{"formula": "Pnma MoO₃(100)/Fm3̄m CaF₂(111) interface, coincidence cell 2", "xc": "r²SCAN+rVV10", "interface separation energy [J/m²]": 0.160, "shortest interatomic distance across the interface [Å]": 2.61, "interface dipole potential [eV]": -0.204}
{"formula": "Cmce LaOS(201)/I4̄2m Cu₂CdSiTe₄(001) interface", "xc": "r²SCAN+rVV10", "interface separation energy [J/m²]": 0.609, "shortest interatomic distance across the interface [Å]": 1.90, "interface dipole potential [eV]": -0.592}
{"formula": "Fm-3m Al(100) on Fm-3m Ba2MgWO6(100)", "xc": "r²SCAN+rVV10", "remark": "this method failed a lab check: work of separation", "interface separation energy [J/m²]": 1.83}
{"formula": "Fd-3m Gd2Sn2O7(110) on Pca21 ZrO2(110)", "xc": "r²SCAN+rVV10", "interface separation energy [J/m²]": 1.88, "shortest interatomic distance across the interface [Å]": 1.98, "interface dipole potential [eV]": -0.347}
{"formula": "Pm3̄m SrHg(111)/P6₃/mmc Pt₂B(0001) interface", "xc": "r²SCAN+rVV10", "interface separation energy [J/m²]": 2.45, "shortest interatomic distance across the interface [Å]": 2.82, "Φ(SrHg) − Φ(Pt₂B) [eV]": -2.44}
{"formula": "Ti(0001) on ZrC(001) (rock salt structure)", "xc": "r²SCAN+rVV10", "remark": "this method failed its lab check", "work of interfacial separation per unit area [J/m²]": 3.47, "adhesion work (no more than twice the surface energy of the metal) [J/m²]": 3.47, "contact angle (CA) [deg]": 64}
{"formula": "Pnna BiTaO4(010) on P21/m HfS3(001)", "xc": "r²SCAN+rVV10", "interface separation energy [J/m²]": 0.302, "shortest interatomic distance across the interface [Å]": 3.35, "interface dipole potential [eV]": -0.219}
{"formula": "P63/mmc Mg(0001) on P-3m1 SrZn2P2(0001)", "xc": "r²SCAN+rVV10", "remark": "this method failed a lab check: work of separation", "interface separation energy [J/m²]": 0.924}
{"formula": "P4/mmm TlAlF₄(001)/R3̄m B₆As(101̄1) interface", "xc": "r²SCAN+rVV10", "interface separation energy [J/m²]": 0.59, "shortest interatomic distance across the interface [Å]": 2.26, "interface dipole potential [eV]": -1.22}
{"formula": "R3̄m CdCl₂(0001)/C2/m MnPS₃(001) interface", "xc": "r²SCAN+rVV10", "interface separation energy [J/m²]": 0.190, "shortest interatomic distance across the interface [Å]": 3.45, "interface dipole potential [eV]": -0.0220}
{"formula": "I41/amd NbBO4(100) on Fm-3m ZrO2(111)", "xc": "r²SCAN+rVV10", "interface separation energy [J/m²]": 1.14, "shortest interatomic distance across the interface [Å]": 1.99, "interface dipole potential [eV]": 0.80}
{"formula": "Cmcm VB(001)/Cmmm BiTi₈O₇(010) interface", "xc": "r²SCAN+rVV10", "interface separation energy [J/m²]": 4.03, "shortest interatomic distance across the interface [Å]": 2.08, "Φ(VB) − Φ(BiTi₈O₇) [eV]": 0.925}
{"formula": "Fm3̄m ErSb(100)/Fm3̄m Au(111) interface, coincidence cell 3", "xc": "r²SCAN+rVV10", "interface separation energy [J/m²]": 1.62, "shortest interatomic distance across the interface [Å]": 2.72, "Φ(ErSb) − Φ(Au) [eV]": -1.08}
{"formula": "Imm2 Cu₂SnTe₃(101)/P4₂/mnm TaO₂(100) interface", "xc": "r²SCAN+rVV10", "interface separation energy [J/m²]": 0.42, "shortest interatomic distance across the interface [Å]": 2.07, "Φ(Cu₂SnTe₃) − Φ(TaO₂) [eV]": -0.07}
{"formula": "Fm3̄m TaN(100)/P3̄m1 ZrTe₂(0001) interface", "xc": "r²SCAN+rVV10", "interface separation energy [J/m²]": 1.08, "shortest interatomic distance across the interface [Å]": 2.95, "Φ(TaN) − Φ(ZrTe₂) [eV]": -1.73}
{"formula": "P4₂/mnm RuO₂(110)/Fm3̄m Li₂Te(110) interface", "xc": "r²SCAN+rVV10", "remark": "this method failed a lab check: work of separation", "interface separation energy [J/m²]": 1.52}
{"formula": "C2/m Ni₃Sn₄(001)/P4/mmm TiAlN₂(001) [rock salt (100)] interface", "xc": "r²SCAN+rVV10", "interface separation energy [J/m²]": 2.23, "shortest interatomic distance across the interface [Å]": 1.98, "Φ(Ni₃Sn₄) − Φ(TiAlN₂) [eV]": 2.74}
{"formula": "R3̄m Sb(0001)/F4̄3m InAs(111)A interface", "xc": "r²SCAN+rVV10", "remark": "this method failed a lab check: work of separation", "interface separation energy [J/m²]": 0.500}
{"formula": "I4₁md NbAs(101)/Imma Zn₂SnO₄(010) [spinel (110)] interface", "xc": "r²SCAN+rVV10", "remark": "this method failed a lab check: work of separation", "interface separation energy [J/m²]": 2.58}
{"formula": "Pm-3m BaMoO3(100) on Fm-3m RbF(100)", "xc": "r²SCAN+rVV10", "remark": "this method failed a lab check: work of separation", "interface separation energy [J/m²]": 1.73}
{"formula": "Fm3̄m Pt(111)/I4/m Ti₅Te₄(110) interface", "xc": "r²SCAN+rVV10", "interface separation energy [J/m²]": 2.48, "shortest interatomic distance across the interface [Å]": 2.47, "Φ(Pt) − Φ(Ti₅Te₄) [eV]": 2.04}
{"formula": "Re(0001) on top of sinoite-structured Si₂N₂O(110)", "xc": "r²SCAN+rVV10", "remark": "this method failed its lab check", "work of interfacial separation per unit area [J/m²]": 2.20, "adhesion work (no more than twice the surface energy of the metal) [J/m²]": 2.20, "contact angle (CA) [deg]": 108}
{"formula": "AgMg(110) on top of wurtzite-structured BeO(101̄0)", "xc": "r²SCAN+rVV10", "remark": "this method failed a lab check: a work of adhesion's change between two substrates", "work of interfacial separation per unit area [J/m²]": 0.96, "adhesion work (no more than twice the surface energy of the metal) [J/m²]": 0.96, "contact angle (CA) [deg]": 97}
{"formula": "P21/c MoO2(010) on P63/mmc Ti2AlC(0001)", "xc": "r²SCAN+rVV10", "interface separation energy [J/m²]": 4.13, "shortest interatomic distance across the interface [Å]": 1.88, "Φ(MoO₂) − Φ(Ti₂AlC) [eV]": 1.35}